Calculated properties

With r2SCAN+U, we obtain for Mg7FeVMo15O56 (P1, triclinic) (remark: the magnetic order is undecided) a total spin moment of 5.00 μB per formula unit. With LDA, we obtain for PuSi (plutonium silicide) (Fm-3m, cubic) (remark: not the ground state) a total spin moment of 4.62 μB per formula unit. Calculations on YPt3 (P63/mmc) with PBE yield a total spin moment of 0.00 μB per formula unit. Calculations on Y2UO6 (yttrium uranium oxide) (Immm, orthorhombic) with r2SCAN+D4 yield a total spin moment of 0.00 μB per formula unit. Calculations on Cs2AgNiF6 (Pmma) with r2SCAN+U yield a total spin moment of 0.00 μB per formula unit. Calculations on olivine-type LiNiPO4 with r2SCAN+D4 (remark: in its own antiferromagnetic order) yield a total spin moment of 0.00 μB per formula unit. With r²SCAN, we obtain for Lu2Co2O7 (lutetium cobalt oxide) (Fd-3m, cubic) a total spin moment of 0.00 μB per formula unit. Calculations on Gd2GeMoO8 (I-4, tetragonal) with PBE+U (remark: other calculations of this phase find no net moment) yield a total spin moment of 14.00 μB per formula unit. Calculations on NbFeSb half-Heusler with r2SCANh yield a total spin moment of 0.00 μB per formula unit. With r²SCAN, we obtain for SrAgAu4 intermetallic (F-43m, cubic) a total spin moment of 0.00 μB per formula unit. Calculations on La5Se7 (lanthanum selenide) (C2/m, monoclinic) with r²SCAN yield a total spin moment of 0.00 μB per formula unit. With r²SCAN, we obtain for Cu6FeSnS8 (copper iron tin sulfide) (F-43m, cubic) a total spin moment of 2.1 μB per formula unit. With r2SCAN+rVV10, we obtain for Ti4Ag7Ga5 intermetallic (P4/mmm, tetragonal) a total spin moment of 0.00 μB per formula unit. Calculations on Cu20O8(AsO4)7(PO4) (P1, triclinic) with r2SCAN+U yield a total spin moment of 0.00 μB per formula unit. Calculations on double perovskite Sr2YNbO6 with PBEsol yield a total spin moment of 0.00 μB per formula unit. Calculations on BaSr2AlO4F (I4/mcm, tetragonal) with r²SCAN yield a total spin moment of 0.00 μB per formula unit.